With r2SCAN meta-GGA, we obtain for tetragonal SrCd<sub>2</sub>In<sub>2</sub> [I4/mmm, tetragonal] a unit cell volume (10 atoms) of 274.6 Å³.

With DFT (PBEsol), we obtain for cubic Ni<sub>7</sub>P<sub>4</sub> [P-43m, cubic] a volume of the unit cell of 136.2 Å³ and a number of atoms in the cell of 11.

With r2SCAN+rVV10, we obtain for Pb2Sn2SeSTe2 [Pm] a unit-cell volume of 237.3 Å³, a number of formula units Z of 1 and a volume per atom of 29.66 Å³.

Calculations on Ta3V4 [I4/mmm] with MACE-MPA-0 (machine-learned potential) yield a unit-cell volume of 216.2 Å³, a number of atoms in the cell of 14 and a volume per atom of 15.44 Å³.

Calculations on tetragonal ZnCd<sub>2</sub>HgS<sub>4</sub> [P-42m, tetragonal] with DFT (PBEsol) yield a volume of the conventional unit cell of 186.8 Å³ and a number of formula units Z of 1.

With r2SCAN meta-GGA, we obtain for triclinic CuAmW<sub>2</sub>O<sub>8</sub> [P-1, triclinic] a cell volume (Z = 2) of 315.6 Å³.

Calculations on monoclinic Re<sub>3</sub>CoOs [P2<sub>1</sub>/m, monoclinic] with r2SCANh yield a cell volume of 137.0 Å³ and a number of formula units Z of 2.

With DFT (PBEsol), we obtain for tetragonal Mg<sub>4</sub>In<sub>3</sub>Al [P4/mmm, tetragonal] a unit cell volume of 172.6 Å³ and a number of formula units Z of 1.

Calculations on orthorhombic TlCdVF<sub>6</sub> [Imma, orthorhombic] with r2SCAN+U yield a unit cell volume (Z = 4) of 555.8 Å³.

Calculations on hexagonal Cs<sub>3</sub>HBr<sub>2</sub> [P-6m2, hexagonal] with DFT (PBE) yield a conventional cell volume (6 atoms) of 272.0 Å³ and a volume per atom of 45.33 Å³.

With GAM, we obtain for orthorhombic Pt<sub>5</sub>Cd [Cmmm, orthorhombic] a conventional cell volume (Z = 2) of 197.9 Å³ and a volume per atom of 16.49 Å³.

Calculations on ZrNiCuSi2 [I-4m2] with r2SCAN meta-GGA yield a cell volume V (10 atoms) of 138.6 Å³.